Ba2Gd3Al9 (space group R3m) | PBE+U | unit cell volume (hexagonal axes, Z = 3): 1002 Å³ | volume per atom: 23.86 Å³
Rb₂CrBr₄ (space group I4/mmm) | DFT-HSE06 | unit cell volume (14 atoms): 495.1 Å³
V₄Fe₄Zn₃Cu (space group I4mm) | SevenNet-0 (machine-learned potential) | unit cell volume: 303.8 Å³ | number of formula units Z: 2 | volume per atom: 12.66 Å³
LiYZrTe4 (space group P3m1) | r2SCAN+D4 | unit cell volume: 207.2 Å³ | number of atoms in the cell: 7
VCrPt6 (space group P-6m2) | DFT-PBEsol | unit cell volume: 115.4 Å³ | number of formula units Z: 1
In₄AlAs₂Sb₃ (space group R3m) | DFT-r2SCAN | unit cell volume (hexagonal axes, 30 atoms): 939.8 Å³
silicon tetrafluoride (SiF₄) (space group C2/c) | rev-vdW-DF2 (remark: doubtful: two programs disagree under rev-vdW-DF2) | unit cell volume (20 atoms): 292.0 Å³ | volume per atom: 14.60 Å³
NbSSe (space group P3m1) | PBE+D3(BJ) | unit cell volume: 239.5 Å³ | number of formula units Z: 4
BaGaGe (space group P6₃/mmc) | DFT-r2SCAN | unit cell volume: 334.4 Å³ | number of formula units Z: 4
CrMoF₅ (space group P2₁/c) | r2SCAN+U | unit cell volume: 412.2 Å³ | number of atoms in the cell: 28
In₂BiAs (space group I4̄2d) | r2SCAN+rVV10 | unit cell volume (16 atoms): 521.6 Å³
VNi₅As (space group P4/mmm) | MACE-MPA-0 (machine-learned potential) | unit cell volume (Z = 1): 86.47 Å³
In₂ZnSnN₄ (space group Pm) | SCAN+rVV10 | unit cell volume (Z = 1): 115.8 Å³
TbZnPO (space group R3̄m) | HSE06+D3 | unit cell volume (hexagonal axes): 383.8 Å³ | number of formula units Z: 6
Fe₃Ni₂ (space group Fmmm) | PET-OMat-S (machine-learned potential) | unit cell volume (20 atoms): 226.3 Å³
CoAl₄ (space group R3̄m) | DFT (LDA) | unit cell volume (hexagonal axes, 15 atoms): 212.5 Å³
LiVN₂ (space group I4̄2d) | DFT-r2SCAN | unit cell volume: 179.8 Å³ | number of formula units Z: 4 | volume per atom: 11.24 Å³
Sr₂BiTaO₆ (space group I4/m) | DFT (LDA) | unit cell volume: 283.9 Å³ | number of atoms in the cell: 20
In₂GaP₃ (space group I4̄m2) | PET-OMat-S+D3(BJ) (machine-learned potential) | unit cell volume (Z = 2): 284.1 Å³
Cs₂Fe₂I₅Br (space group Cm) | SevenNet-l3i5 (machine-learned potential) | unit cell volume (20 atoms): 974.6 Å³ | volume per atom: 48.73 Å³
D019 PuGa₃ | DFT-r2SCAN | unit cell volume (8 atoms): 155.9 Å³ | volume per atom: 19.49 Å³
Ti₁₀CuSn₆ (space group P3̄1m) | DFT-r2SCAN | unit cell volume (17 atoms): 315.5 Å³
Co₃CuAl₂ (space group P3m1) | EAM (force field) (remark: doubtful: it relaxed to a cell whose proportions differ from the given one's by over 8%) | unit cell volume (6 atoms): 77.42 Å³
Ba₂SrWO₆ (space group R3̄) | PET-MAD-S 1.6 (machine-learned potential) | unit cell volume (hexagonal axes, Z = 3): 475.1 Å³
erbium phosphate (ErPO₄) (space group I4₁/amd) | B3LYP | unit cell volume: 286.3 Å³ | number of formula units Z: 4 | volume per atom: 11.93 Å³
HfTiV₂Si₄ (space group Pm) | DFT-PBEsol | unit cell volume: 114.0 Å³ | number of formula units Z: 1 | volume per atom: 14.26 Å³
Ti₂TaN₃ (space group Immm) | MS-B86bl | unit cell volume: 119.6 Å³ | number of formula units Z: 2
Hf₂ZrTe₃H₆ (space group Cm) | DFT-PBEsol | unit cell volume: 322.8 Å³ | number of atoms in the cell: 24
Nb₃SnS₈ (space group P3̄m1) | r2SCAN+D3(BJ) | unit cell volume: 251.0 Å³ | number of atoms in the cell: 12
Fe₅GaGe₂ (space group I4/mmm) | DFT-r2SCAN | unit cell volume (Z = 2): 205.8 Å³
Bi₂₄IrSb₇Se₄₈ (space group Cm) | r2SCAN+rVV10 | unit cell volume (Z = 2): 4661 Å³
Li₄FeHfO₆ (space group C2) | r2SCAN+U | unit cell volume: 223.7 Å³ | number of atoms in the cell: 24